According to r2SCAN+rVV10, Co₅Pt₄Ni (space group Pmmm, No. 47) has a density of states within about 0.2 eV of the Fermi level of 0.709 states/eV per atom, a spin polarisation near the Fermi level of -55.71 %, a largest spin moment on one atom of 2.131 μB and an orbital moment of the most magnetic element of 0.083 μB.
According to r²SCAN, Ni3Ag3Sn2 (space group P4mm) has a density of states within about 0.2 eV of the Fermi level of 0.542 states/eV per atom.
At the GGA-PBEsol level, IrCu₃ (space group C2/m, No. 12) (+2% biaxial strain in the (001) plane, other dimensions held) shows a density of states within about 0.2 eV of the Fermi level of 0.708 states/eV per atom, a mean Fermi velocity of 3.635 10⁵ m/s, an energy relative to the unstrained cell of 13.07 meV/atom and a mean in-plane stress, positive in tension of 8.377 GPa.
According to r2SCAN+SOC, Sc₄InSnC₂ (space group P-6m2, No. 187) has a density of states within about 0.2 eV of the Fermi level of 0.310 states/eV per atom.
According to r²SCAN, CrIr5 (space group Cmmm) (remark: doubtful: two programs disagree under PBEsol) has a density of states within about 0.2 eV of the Fermi level of 0.729 states/eV per atom and a largest spin moment on one atom of 2.341 μB.
According to GGA-PBEsol, TaMo₄ (space group I4/mmm, No. 139) has a density of states within about 0.2 eV of the Fermi level of 0.434 states/eV per atom, a Drude plasma energy (mean over directions) of 6.730 eV, a Drude plasma energy (in the basal plane) of 6.820 eV, a Drude plasma energy (along c) of 6.548 eV, a resistivity times mean free path, ρλ (mean over directions) of 9.293 10⁻¹⁶ Ω m² and a resistivity times mean free path, ρλ (in the basal plane) of 9.246 10⁻¹⁶ Ω m².
According to SCAN+rVV10, NiAuSn (space group I4/mmm, No. 139) (+1.5% uniaxial strain along [100]) has a density of states within about 0.2 eV of the Fermi level of 0.665 states/eV per atom.
According to HSE, a thin film exposing the (10-10) face of GdLa₂O₃ (about 9 Å thick (on the ordered crystal's own axes), with Y for the outermost La) has a density of states within about 0.2 eV of the Fermi level of 0.211 states/eV per atom, a spin polarisation near the Fermi level of -18.05 % and a largest spin moment on one atom of 7.005 μB.
At the HSE level, D019 V₃Sn shows a density of states within about 0.2 eV of the Fermi level of 0.740 states/eV per atom.
At the vdW-DF-cx level, La₂Ru₂Zn (space group Immm, No. 71) shows a density of states within about 0.2 eV of the Fermi level of 0.633 states/eV per atom.
At the mBEEF level, Rh2Pd3 (space group R-3m) (+1.6% uniaxial strain along [1-100]) shows a density of states within about 0.2 eV of the Fermi level of 1.543 states/eV per atom.
At the r²SCAN level, a thin film exposing the (11-20) face of BaPdAgZn (about 9 Å thick, with Au for the outermost Ag) shows a density of states within about 0.2 eV of the Fermi level of 0.336 states/eV per atom.
According to HISS, a (10-10) slab of SnAs (space group P6₃/mmc, No. 194) (6.9 Å film) (remark: doubtful) has a density of states within about 0.2 eV of the Fermi level of 0.326 states/eV per atom.
According to SOGGA11, Mo₄VN₄ (space group I4/m, No. 87) has a density of states within about 0.2 eV of the Fermi level of 0.481 states/eV per atom.
At the GGA-PBEsol level, the (10-11) surface of Ti7Co6 (space group R-3m) (4.2 Å film) shows a density of states within about 0.2 eV of the Fermi level of 1.369 states/eV per atom, a spin polarisation near the Fermi level of -4.37 % and a largest spin moment on one atom of 0.793 μB.
According to AM05, ZnScS₂ (space group R-3m, No. 166) has a density of states within about 0.2 eV of the Fermi level of 0.555 states/eV per atom and a mean Fermi velocity of 3.150 10⁵ m/s.
At the r²SCAN level, UCoGa5 (space group P4/mmm) (+1% uniaxial strain along [001]) shows a density of states within about 0.2 eV of the Fermi level of 0.489 states/eV per atom, an energy relative to the unstrained cell of 0.891 meV/atom and a uniaxial stress, positive in tension of 1.748 GPa.
According to r²SCAN, CaS2 (space group P-3m1) has a density of states within about 0.2 eV of the Fermi level of 1.085 states/eV per atom and a mean Fermi velocity of 2.585 10⁵ m/s.
According to TM, AgAu₄Sn (space group F-43m, No. 216) has a density of states within about 0.2 eV of the Fermi level of 0.532 states/eV per atom.
At the LDA level, SrMg₂Ag₄ (space group I4/mmm, No. 139) (+2% uniaxial strain along [110]) (remark: doubtful) shows a density of states within about 0.2 eV of the Fermi level of 0.335 states/eV per atom.
According to LDA, TaZnAg (space group P4/nmm) (on the lattice of TaAuAg) has a density of states within about 0.2 eV of the Fermi level of 0.614 states/eV per atom.
At the HSE level, V₆GaN (space group R-3, No. 148) shows a density of states within about 0.2 eV of the Fermi level of 0.552 states/eV per atom.
According to r²SCAN, CrIr₂Co (space group Pmmn, No. 59) has a density of states within about 0.2 eV of the Fermi level of 0.892 states/eV per atom.
At the PBEsol+SOC level, Mn₂CoSn₃ (space group Cmmm, No. 65) shows a density of states within about 0.2 eV of the Fermi level of 0.718 states/eV per atom, a largest spin moment on one atom of 2.201 μB and a largest orbital moment on one atom, in size of 0.049 μB.
According to WC, TaAg₂In (space group F-43m, No. 216) has a density of states within about 0.2 eV of the Fermi level of 0.664 states/eV per atom and a mean Fermi velocity of 3.012 10⁵ m/s.
At the GGA-PBEsol level, Zr3Rh2PdAlIn2 (space group Amm2) (-1% biaxial strain in the (001) plane) shows a density of states within about 0.2 eV of the Fermi level of 0.517 states/eV per atom, an energy relative to the unstrained cell of 2.384 meV/atom and a mean in-plane stress, positive in tension of -2.113 GPa.
At the GGA-PBEsol level, RhNi₂Co₃ (space group P4/mmm, No. 123) shows a density of states within about 0.2 eV of the Fermi level of 1.326 states/eV per atom, a spin polarisation near the Fermi level of -54.57 %, a shear modulus (Hill average) of 120.5 GPa, a Young's modulus (Hill average) of 308.9 GPa, an elastic constant C11 of 432.1 GPa and an elastic constant C12 of 100.9 GPa.
According to optB88-vdW, Ta₃VMo₂ (space group P4/mmm, No. 123) has a density of states within about 0.2 eV of the Fermi level of 1.085 states/eV per atom.
According to r2SCAN+SOC, In₂Ga₃N₃Bi₂ (space group R3m, No. 160) has a density of states within about 0.2 eV of the Fermi level of 0.228 states/eV per atom.
At the r²SCAN level, WSi (space group P2₁3, No. 198) shows a density of states within about 0.2 eV of the Fermi level of 0.537 states/eV per atom, a shear modulus (Hill average) of 148.0 GPa, a Young's modulus (Hill average) of 370.6 GPa, an elastic constant C11 of 450.0 GPa, an elastic constant C12 of 148.8 GPa and an elastic constant C44 of 146.2 GPa.
According to optB88-vdW, Zr3TaC4 (space group Cmmm) has a density of states within about 0.2 eV of the Fermi level of 0.224 states/eV per atom.
According to vdW-DF, Au₂Pt (space group Immm, No. 71) has a density of states within about 0.2 eV of the Fermi level of 0.419 states/eV per atom, a mean Fermi velocity of 7.395 10⁵ m/s, a Drude plasma energy (mean over directions) of 6.114 eV and a resistivity times mean free path, ρλ (mean over directions) of 11.32 10⁻¹⁶ Ω m².